DFT results

At the DFT-r2SCAN level, YMnC2 (Cmcm, #63) shows an energy above hull of 10 meV/atom, a cohesive energy of 5.99 eV/atom, a states at Fermi level of 0.18 per eV per atom, an unenhanced Sommerfeld coefficient of 1.72 mJ/(mol K²) and a density of 5.74 g/cm³.
At the DFT-r2SCAN level, CaNi4As2 (R-3m, #166) shows an energy above hull of 38 meV/atom, a cohesive energy of 4.29 eV/atom, a states at Fermi level of 0.64 per eV per atom, an unenhanced Sommerfeld coefficient of 10.57 mJ/(mol K²) and a density of 6.88 g/cm³.
According to DFT-r2SCAN, LaYMg3 (Imma) has an energy above hull of 66 meV/atom, a cohesive energy of 2.71 eV/atom, a states at Fermi level of 0.71 per eV per atom, an unenhanced Sommerfeld coefficient of 8.40 mJ/(mol K²) and a density of 3.55 g/cm³.
At the DFT-r2SCAN level, C1b MgAgAs shows an energy above hull of 57 meV/atom, a cohesive energy of 2.87 eV/atom, a states at Fermi level of 0.002 per eV per atom, an unenhanced Sommerfeld coefficient of 0.012 mJ/(mol K²) and a density of 5.54 g/cm³.
At the r2SCAN+rVV10 level, CsAg2Sb (R-3m, #166) shows an energy above hull of 123 meV/atom, a cohesive energy of 2.67 eV/atom, a states at Fermi level of 0.14 per eV per atom, an unenhanced Sommerfeld coefficient of 1.32 mJ/(mol K²), a density of 5.97 g/cm³ and a formation energy with spin-orbit coupling of -0.186 eV/atom.
At the DFT-r2SCAN level, Tl2BiNpO8 (Cmmm) shows an energy above hull of 79 meV/atom, a cohesive energy of 4.33 eV/atom, a states at Fermi level of 0.08 per eV per atom, an unenhanced Sommerfeld coefficient of 2.4 mJ/(mol K²), a density of 9.24 g/cm³ and a formation energy with spin-orbit coupling of -1.502 eV/atom.
At the DFT-r2SCAN level, CaLaY2Fe (P4/mmm, #123) shows an energy above hull of 180 meV/atom, a cohesive energy of 3.61 eV/atom, a states at Fermi level of 0.73 per eV per atom, an unenhanced Sommerfeld coefficient of 8.55 mJ/(mol K²) and a density of 4.19 g/cm³.
According to DFT-r2SCAN, Y2NiCu3Ga4 (P-4m2, #115) has an energy above hull of 25 meV/atom, a cohesive energy of 4.10 eV/atom, a states at Fermi level of 0.48 per eV per atom, an unenhanced Sommerfeld coefficient of 11.4 mJ/(mol K²) and a density of 7.07 g/cm³.
At the DFT-r2SCAN level, Pd8SnAs2 (C2/m, #12) shows an energy above hull of 26 meV/atom, a cohesive energy of 4.21 eV/atom, a states at Fermi level of 0.38 per eV per atom, an unenhanced Sommerfeld coefficient of 9.8 mJ/(mol K²), a density of 10.72 g/cm³ and a formation energy with spin-orbit coupling of -0.408 eV/atom.
According to r2SCAN+U, La2FeO5 (Pnma, #62) has an energy above hull of 82 meV/atom, a states at Fermi level of 0.09 per eV per atom, an unenhanced Sommerfeld coefficient of 1.68 mJ/(mol K²) and a density of 5.66 g/cm³.
At the DFT-r2SCAN level, ZrRhGa (Pnma) shows an energy above hull of 26 meV/atom, a cohesive energy of 5.53 eV/atom, a states at Fermi level of 0.46 per eV per atom, an unenhanced Sommerfeld coefficient of 3.24 mJ/(mol K²) and a density of 8.60 g/cm³.
At the DFT-r2SCAN level, Ba3AgZn2 (P4/mmm, #123) shows an energy above hull of 37 meV/atom, a cohesive energy of 2.17 eV/atom, a states at Fermi level of 1.02 per eV per atom, an unenhanced Sommerfeld coefficient of 14.40 mJ/(mol K²) and a density of 5.29 g/cm³.
At the DFT-r2SCAN level, TaNbNiP (P21/m, #11) shows an energy above hull of 15 meV/atom, a cohesive energy of 6.40 eV/atom, a states at Fermi level of 0.48 per eV per atom, an unenhanced Sommerfeld coefficient of 4.48 mJ/(mol K²), a density of 10.52 g/cm³ and a formation energy with spin-orbit coupling of -0.791 eV/atom.
According to r2SCAN+rVV10, Ba2IrAgN (P4/mmm) has an energy above hull of 0.0 meV/atom, a cohesive energy of 4.57 eV/atom, a states at Fermi level of 0.37 per eV per atom, an unenhanced Sommerfeld coefficient of 4.35 mJ/(mol K²), a density of 7.84 g/cm³ and a formation energy with spin-orbit coupling of -0.559 eV/atom.
At the DFT-r2SCAN level, Ti3NSe (Cmcm, #63) shows an energy above hull of 45 meV/atom, a cohesive energy of 5.62 eV/atom, a states at Fermi level of 0.71 per eV per atom, an unenhanced Sommerfeld coefficient of 8.35 mJ/(mol K²) and a density of 5.86 g/cm³.
According to r2SCAN+rVV10, Ba8Bi5As (I-4, #82) has an energy above hull of 35 meV/atom, a cohesive energy of 3.58 eV/atom, a states at Fermi level of 1.00 per eV per atom, an unenhanced Sommerfeld coefficient of 32.9 mJ/(mol K²), a density of 6.40 g/cm³ and a formation energy with spin-orbit coupling of -1.212 eV/atom.
According to DFT-r2SCAN, BaLa2Mg (P4mm, #99) has an energy above hull of 79 meV/atom, a cohesive energy of 2.89 eV/atom, a states at Fermi level of 0.89 per eV per atom, an unenhanced Sommerfeld coefficient of 8.44 mJ/(mol K²) and a density of 4.53 g/cm³.
At the DFT-r2SCAN level, PtCuAgAu (P4mm) shows an energy above hull of 40 meV/atom, a cohesive energy of 4.06 eV/atom, a states at Fermi level of 0.32 per eV per atom, an unenhanced Sommerfeld coefficient of 2.96 mJ/(mol K²), a density of 15.25 g/cm³ and a formation energy with spin-orbit coupling of -0.083 eV/atom.
At the DFT-r2SCAN level, η-carbide-type Zr4Pt2O shows an energy above hull of 12 meV/atom, a cohesive energy of 6.82 eV/atom, a states at Fermi level of 0.81 per eV per atom, an unenhanced Sommerfeld coefficient of 13.44 mJ/(mol K²), a density of 10.41 g/cm³ and a formation energy with spin-orbit coupling of -1.539 eV/atom.
According to DFT-r2SCAN, Ca4MgAg5 (P4/mmm, #123) has an energy above hull of 37 meV/atom, a cohesive energy of 2.69 eV/atom, a states at Fermi level of 0.62 per eV per atom, an unenhanced Sommerfeld coefficient of 14.7 mJ/(mol K²) and a density of 5.09 g/cm³.
According to DFT-r2SCAN, La3AlSi2 (Pnma) has an energy above hull of 32 meV/atom, a cohesive energy of 4.81 eV/atom, a states at Fermi level of 0.57 per eV per atom, an unenhanced Sommerfeld coefficient of 8.10 mJ/(mol K²) and a density of 5.10 g/cm³.
At the DFT-r2SCAN level, ScFeNiP2 (I-4m2) shows an energy above hull of 40 meV/atom, a cohesive energy of 4.94 eV/atom, a states at Fermi level of 0.36 per eV per atom, an unenhanced Sommerfeld coefficient of 4.25 mJ/(mol K²) and a density of 5.67 g/cm³.
At the DFT-r2SCAN level, MgNiRuP2 (I-4m2, #119) shows an energy above hull of 77 meV/atom, a cohesive energy of 4.49 eV/atom, a states at Fermi level of 0.42 per eV per atom, an unenhanced Sommerfeld coefficient of 4.95 mJ/(mol K²) and a density of 5.87 g/cm³.
At the DFT-r2SCAN level, Ta2VIr (P42/mmc, #131) shows an energy above hull of 78 meV/atom, a cohesive energy of 7.40 eV/atom, a states at Fermi level of 0.45 per eV per atom, an unenhanced Sommerfeld coefficient of 4.24 mJ/(mol K²), a density of 15.75 g/cm³ and a formation energy with spin-orbit coupling of -0.491 eV/atom.
According to DFT-r2SCAN, Y4GaTeS2 (P2/m, #10) has an energy above hull of 74 meV/atom, a cohesive energy of 5.12 eV/atom, a states at Fermi level of 0.41 per eV per atom, an unenhanced Sommerfeld coefficient of 7.68 mJ/(mol K²), a density of 5.25 g/cm³ and a formation energy with spin-orbit coupling of -1.682 eV/atom.
According to DFT-r2SCAN, klockmannite CuSe has an energy above hull of 22 meV/atom, a cohesive energy of 3.39 eV/atom, a states at Fermi level of 0.29 per eV per atom, an unenhanced Sommerfeld coefficient of 1.36 mJ/(mol K²) and a density of 5.95 g/cm³. Measurements on it find a cohesive energy of 603 kJ/mol (heats of formation) and a density of 5.99 g/cm³ (klockmannite, natural mineral).
According to DFT-r2SCAN, Ni5Cu (Cmmm, #65) has an energy above hull of 40 meV/atom, a cohesive energy of 4.49 eV/atom, a states at Fermi level of 1.18 per eV per atom, an unenhanced Sommerfeld coefficient of 16.74 mJ/(mol K²) and a density of 9.28 g/cm³.
At the DFT-r2SCAN level, TmAgSn (P-62m, #189) (remark: 4f levels left out) shows an energy above hull of 21 meV/atom, a states at Fermi level of 0.13 per eV per atom, an unenhanced Sommerfeld coefficient of 0.93 mJ/(mol K²), a density of 9.61 g/cm³ and a formation energy with spin-orbit coupling of -0.599 eV/atom.
At the DFT-r2SCAN level, Ti6NiP2 (P-62m, #189) shows an energy above hull of 24 meV/atom, a cohesive energy of 5.26 eV/atom, a states at Fermi level of 0.80 per eV per atom, an unenhanced Sommerfeld coefficient of 17.01 mJ/(mol K²) and a density of 5.11 g/cm³.
At the r2SCAN+rVV10 level, CrTe2 (P63/mmc) shows an energy above hull of 170 meV/atom, a cohesive energy of 3.13 eV/atom, a states at Fermi level of 0.42 per eV per atom, an unenhanced Sommerfeld coefficient of 2.97 mJ/(mol K²), a density of 6.60 g/cm³ and a formation energy with spin-orbit coupling of -0.211 eV/atom.
According to DFT-r2SCAN, Zr8C3P2N3 (P-3m1, #164) has an energy above hull of 93 meV/atom, a cohesive energy of 7.04 eV/atom, a states at Fermi level of 0.21 per eV per atom, an unenhanced Sommerfeld coefficient of 8.0 mJ/(mol K²) and a density of 6.45 g/cm³.
According to DFT-r2SCAN, SrCu2GaSe4 (I-42m, #121) has an energy above hull of 76 meV/atom, a cohesive energy of 3.68 eV/atom, a states at Fermi level of 0.46 per eV per atom, an unenhanced Sommerfeld coefficient of 8.72 mJ/(mol K²) and a density of 5.47 g/cm³.